Compound	Space group	experiment	Theory	Result
Ba₂TeF₂	I4/mmm	-	r2SCAN+rVV10	modulus of elasticity in shear 23 GPa; Young's modulus E 58 GPa
La3RhPt2Sn3	P-62m	-	r2SCAN	modulus of elasticity in shear 47.4 GPa; Young's modulus E 123 GPa; Poisson's ratio 0.30; crystallographic density Dx 9.89 g cm⁻³; bulk modulus 101 GPa; AU 0.09
TlKO₂	R-3m	-	r2SCAN+rVV10	modulus of elasticity in shear 36 GPa; Young's modulus E 94 GPa
Zn₇CuCa₂	P-4m2	-	r2SCAN	modulus of elasticity in shear 11.3 GPa; Young's modulus E 31.9 GPa; Poisson's ratio 0.41; crystallographic density Dx 5.50 g cm⁻³; bulk modulus 59.0 GPa; AU 7.0
SrMg16Al12	I-43m	-	r2SCAN	modulus of elasticity in shear 26.5 GPa; Young's modulus E 68.2 GPa; Poisson's ratio 0.29; crystallographic density Dx 2.27 g cm⁻³; bulk modulus 53.0 GPa; AU 0.26
Ti₃O₄	P-1	-	r2SCAN+U	modulus of elasticity in shear 75 GPa; Young's modulus E 191 GPa
Zn₁₀Cu₂Hf	Fmmm	-	r2SCAN	modulus of elasticity in shear 63.8 GPa; Young's modulus E 162 GPa; Poisson's ratio 0.27; crystallographic density Dx 8.73 g cm⁻³; bulk modulus 116 GPa; AU 0.24
C-type RhP₃O₉	Cc	-	r2SCAN	modulus of elasticity in shear 47.8 GPa; Young's modulus E 116 GPa; Poisson's ratio 0.21; crystallographic density Dx 3.64 g cm⁻³; bulk modulus 66.3 GPa; AU 0.60
CoLu₂Ge₆	C2/m	-	r2SCAN	modulus of elasticity in shear 67 GPa; Young's modulus E 166 GPa
SrTeO₃	C2	SrTeO3 (phase not stated): density 4.82 g/cm³	r2SCAN	modulus of elasticity in shear 19.0 GPa; Young's modulus E 48.7 GPa; Poisson's ratio 0.28; crystallographic density Dx 4.84 g cm⁻³; bulk modulus 36.2 GPa; AU 0.43
AgErTe₂	P-42₁m	-	r2SCAN+rVV10	modulus of elasticity in shear 25 GPa; Young's modulus E 63 GPa
ZnSb₂O₆	P-31m	ZnSb2O6 (ordoñezite, P42/mnm): density 6.635 g/cm³	r2SCAN	modulus of elasticity in shear 58.4 GPa; Young's modulus E 154 GPa; Poisson's ratio 0.32; crystallographic density Dx 6.42 g cm⁻³; bulk modulus 133 GPa; AU 1.3
CsSiB3O7	Pna21	-	r2SCAN	modulus of elasticity in shear 20.2 GPa; Young's modulus E 49.9 GPa; Poisson's ratio 0.23; crystallographic density Dx 3.13 g cm⁻³; bulk modulus 25.1 GPa; AU 3.0
Al₃PtTa₂	P6₃/mmc	-	r2SCAN	modulus of elasticity in shear 120 GPa; Young's modulus E 299 GPa; Poisson's ratio 0.24; crystallographic density Dx 11.5 g cm⁻³; bulk modulus 192 GPa; AU 0.01
Sc₅Ge₂	C2/c	-	r2SCAN	modulus of elasticity in shear 43 GPa
Pd₆WTi	P4/mmm	-	r2SCAN	modulus of elasticity in shear 89 GPa; Young's modulus E 235 GPa
ZrPd9Bi2	P4/mmm	-	r2SCAN	modulus of elasticity in shear 41.7 GPa; Young's modulus E 114 GPa; Poisson's ratio 0.37; crystallographic density Dx 12.1 g cm⁻³; bulk modulus 150 GPa; AU 0.25
Ir₄MnGe	P-3m1	-	r2SCAN	modulus of elasticity in shear 149 GPa; Young's modulus E 377 GPa
W₄Nb₄Ta	I4/mmm	-	r2SCAN	modulus of elasticity in shear 71.0 GPa; Young's modulus E 193 GPa; Poisson's ratio 0.36; crystallographic density Dx 14 g cm⁻³; bulk modulus 233 GPa; AU 0.42
NiCo₆Ti₅	Immm	-	r2SCAN	modulus of elasticity in shear 85.9 GPa; Young's modulus E 219 GPa; Poisson's ratio 0.27; crystallographic density Dx 7.04 g cm⁻³; bulk modulus 161 GPa; AU 0.21
ScNi8P2	C2/m	-	r2SCAN	modulus of elasticity in shear 74.8 GPa; Young's modulus E 199 GPa; Poisson's ratio 0.33; crystallographic density Dx 7.51 g cm⁻³; bulk modulus 198 GPa; AU 0.80
In₄ZnPd₂	R-3m	-	r2SCAN	modulus of elasticity in shear 17.0 GPa; Young's modulus E 47.3 GPa; Poisson's ratio 0.39; crystallographic density Dx 8.19 g cm⁻³; bulk modulus 73.1 GPa; AU 1.3
FePt3	P-6m2	-	r2SCAN	modulus of elasticity in shear 67 GPa; Young's modulus E 183 GPa
chalcopyrite GaLiSe₂	-	-	r2SCAN+rVV10	modulus of elasticity in shear 19 GPa; Young's modulus E 50 GPa
AgMg₄Ba	Pmma	-	r2SCAN	modulus of elasticity in shear 14 GPa; Young's modulus E 37 GPa
In₂Mg₂LaBa	P-3m1	-	r2SCAN	modulus of elasticity in shear 25.4 GPa; Young's modulus E 61.2 GPa; Poisson's ratio 0.21; crystallographic density Dx 4.76 g cm⁻³; bulk modulus 33.5 GPa; AU 0.60
TaCeBa₂O₆	C2/m	-	r2SCAN+U	modulus of elasticity in shear 46.6 GPa; Young's modulus E 125 GPa; Poisson's ratio 0.34; crystallographic density Dx 7.19 g cm⁻³; bulk modulus 134 GPa; AU 0.86
La2Rh4Ga3Sn	P-4m2	-	r2SCAN	modulus of elasticity in shear 29.1 GPa; Young's modulus E 80.8 GPa; Poisson's ratio 0.39; crystallographic density Dx 8.64 g cm⁻³; bulk modulus 124 GPa; AU 0.09
ClO₂BF₄	Cc	-	r2SCAN+rVV10	modulus of elasticity in shear 11.4 GPa; Young's modulus E 28.6 GPa; Poisson's ratio 0.25; crystallographic density Dx 2.57 g cm⁻³; bulk modulus 17.9 GPa; AU 1.2
Sn₃InMg	Ama2	-	r2SCAN	modulus of elasticity in shear 11.5 GPa; Young's modulus E 31.4 GPa; Poisson's ratio 0.37; crystallographic density Dx 5.69 g cm⁻³; bulk modulus 38.5 GPa; AU 1.4
NiAuF	Cmc21	-	r2SCAN	modulus of elasticity in shear 36.7 GPa; Young's modulus E 95.8 GPa; Poisson's ratio 0.31; crystallographic density Dx 10.3 g cm⁻³; bulk modulus 80.7 GPa; AU 0.58
RuBi₂O₆	C2/m	-	r2SCAN	modulus of elasticity in shear 52.8 GPa; Young's modulus E 137 GPa; Poisson's ratio 0.30; crystallographic density Dx 8.58 g cm⁻³; bulk modulus 107 GPa; AU 0.90